Calculated properties

compound  symmetry  method  result
FeCo  Cmmm, #65  EAM (force field)  unit-cell volume 45.41 Å³; number of atoms in the cell 4; volume per atom 11.35 Å³
Pt6TiSi2  P-62m  DFT (PBEsol)  unit-cell volume (9 atoms) 133.1 Å³
CuYSe2  P3m1, #156  hybrid DFT (HSE06)  unit-cell volume (Z = 1) 93.73 Å³
Bi6Ca4O13  Amm2, #38  DFT (r2SCAN)  unit-cell volume 749.8 Å³; number of atoms in the cell 46; volume per atom 16.30 Å³
YAlO3  R-3  DFT (r2SCAN)  unit-cell volume (hexagonal axes, 30 atoms) 337.8 Å³; volume per atom 11.26 Å³
SnPb2S2Se  Imm2, #44  DFT (PBEsol)  unit-cell volume 309.6 Å³; number of formula units Z 2
Ta2Al2KRbO6F6  Imm2, #44  DFT (r2SCAN)  unit-cell volume (36 atoms) 520.6 Å³
Ru3CoGeSi3  Pm, #6  DFT (PBEsol)  unit-cell volume 105.3 Å³; number of formula units Z 1
CsCl-type ZnLu  -  DFT (r2SCAN)  unit-cell volume (Z = 1) 41.42 Å³; volume per atom 20.71 Å³
Cu3Au5  I4mm, #107  DFT (r2SCAN)  unit-cell volume 245.9 Å³; number of formula units Z 2
CsCl-type AuLu  -  PET-OMAD-S (machine-learned potential)  unit-cell volume 42.46 Å³; number of atoms in the cell 2
1T-SnS2  -  r2SCAN+D3(BJ)  unit-cell volume 68.85 Å³; number of formula units Z 1; volume per atom 22.95 Å³
CsLiTeBr2Cl4  C2  DFT (PBEsol)  unit-cell volume (Z = 2) 605.1 Å³; volume per atom 33.62 Å³
InI3  C2/m  optB86b-vdW  unit-cell volume 753.1 Å³; number of atoms in the cell 16; volume per atom 47.07 Å³
gahnite (Al2ZnO4)  -  revPBE+D3(BJ)  unit-cell volume 529.6 Å³; number of formula units Z 8
Cu3Al  P-6m2, #187  DFT (PBE)  unit-cell volume (Z = 1) 50.86 Å³